Calculated properties

Calculations on ZnCoB [Pnma] with r²SCAN yield a total magnetic moment of 0.00 μB per formula unit.

With r²SCAN, we obtain for Fe$_{6}$N$_{5}$ [R-3m] a net magnetisation of 0.00 μB per formula unit.